First-principles data

r2SCAN meta-GGA predicts that orthorhombic AlRuCe in Pnma, No. 62 has a bare intraband plasma frequency ħω_p of 1.31 eV, a minimum Drude plasma frequency over polarization directions of 1.03 eV, a lowest bulk plasmon energy of 14.96 eV, an opaque-surface solar absorptance α_sol of 42 %, a visible light transmittance of a 10 nm film of 14 % and a hyperbolic bandwidth of 0.00 eV.
r2SCAN meta-GGA predicts that a vacancy–magnesium defect pair (Va_In–Mg_Zn) in monoclinic ZnGaInO4 in P2/m, No. 10 (an ordered alloy) (remark: Mg_Zn–v_In(-2) can rearrange into a lower defect; Mg_Zn–v_In can rearrange into a lower defect) has an association energy for Mg_Zn^{0} + Va_In^{2-} -> (Mg_Zn-Va_In)^{2-} (energy released on pairing) of -0.09 eV.
r2SCAN with HSE06 band edges predicts that F on O's site in La2MgTiO6 in P21/c (site 4e at 0.33 0.22 0.04, in the growth that favours it most) (remark: further charges may be stable) has a formation energy (charge +1, Fermi level at VBM) of -3.57 eV.
r2SCAN meta-GGA predicts that tetragonal IrTa2 in I4/mmm, No. 139 (+2% uniaxial strain along [001], other dimensions held) has a mean NN distance of 2.807 Å, a minimum distance from Ir to its nearest neighbors of 2.807 Å and a longest Ir bond length in the first coordination shell of 2.889 Å.